Computed values

Formula  Space group  Method  Finite-temperature volume V at 300 K (r²SCAN+U, vibrations included) [A^3/atom]
BeFeSiO4  #146  r²SCAN+U, at 300 K with vibrations  10.82
NiAsO3  #162  r²SCAN+U, at 300 K with vibrations  12.69